Computed values

r2SCAN predicts that TiTa3Nb4 (P4/mmm) has a small-sphere absorption in water over the 400–700 nm range of 16 μm²/μm³ and a small-sphere absorption in water over the 700–1350 nm range of 4.2 μm²/μm³.
r2SCAN predicts that lanthanum tantalum silicide (LaTaSi₃) (P6₃/mmc, hexagonal) has a small-sphere absorption in water over the 400–700 nm range of 9.7 μm²/μm³ and a small-sphere absorption in water over the 700–1350 nm range of 4.7 μm²/μm³.
r2SCAN gives Hf3Pd2Si3 (Cmcm) a small-sphere absorption in water over the 400–700 nm range of 13 μm²/μm³ and a small-sphere absorption in water over the 700–1350 nm range of 4.6 μm²/μm³.
r2SCAN gives the Zn-Ga-Al compound ZnGa₅Al₄ (I4, tetragonal) a small-sphere absorption in water over the 400–700 nm range of 4.2 μm²/μm³ and a small-sphere absorption in water over the 700–1350 nm range of 1.2 μm²/μm³.
r2SCAN predicts that the Mg-Ga-Al compound Mg₃Ga₄Al₄ (Immm, orthorhombic) has a small-sphere absorption in water over the 400–700 nm range of 6.7 μm²/μm³ and a small-sphere absorption in water over the 700–1350 nm range of 3.1 μm²/μm³.
r2SCAN predicts that calcium iridium silicide (Ca₃IrSi₃) (Cmcm, orthorhombic) has a small-sphere absorption in water over the 400–700 nm range of 17 μm²/μm³ and a small-sphere absorption in water over the 700–1350 nm range of 5.8 μm²/μm³.
r2SCAN+rVV10 gives nickel cobalt sulfide (NiCoS₄) (P2/m, monoclinic) a small-sphere absorption in water over the 400–700 nm range of 16 μm²/μm³ and a small-sphere absorption in water over the 700–1350 nm range of 4.9 μm²/μm³.
r2SCAN predicts that the Ti-V-Rh compound TiV₂Rh (F4̄3m, cubic) has a small-sphere absorption in water over the 400–700 nm range of 10 μm²/μm³ and a small-sphere absorption in water over the 700–1350 nm range of 3.7 μm²/μm³.
r2SCAN predicts that Sr2Ir2Cu (Immm) has a small-sphere absorption in water over the 400–700 nm range of 14 μm²/μm³ and a small-sphere absorption in water over the 700–1350 nm range of 4.8 μm²/μm³.
r2SCAN predicts that silver magnesium fluoride (Ag₂Mg₂F₇) (Fd3̄m, cubic) has a small-sphere absorption in water over the 400–700 nm range of 4.5 μm²/μm³ and a small-sphere absorption in water over the 700–1350 nm range of 1.9 μm²/μm³.
r2SCAN predicts that the Dy-Au-In compound Dy₂Au₂In (P4/mbm, tetragonal) has a small-sphere absorption in water over the 400–700 nm range of 20 μm²/μm³ and a small-sphere absorption in water over the 700–1350 nm range of 4.4 μm²/μm³.
r2SCAN+rVV10 predicts that the Sc-Mg-Bi compound ScMgBi₂ (R3m, rhombohedral) has a small-sphere absorption in water over the 400–700 nm range of 14 μm²/μm³ and a small-sphere absorption in water over the 700–1350 nm range of 6.7 μm²/μm³.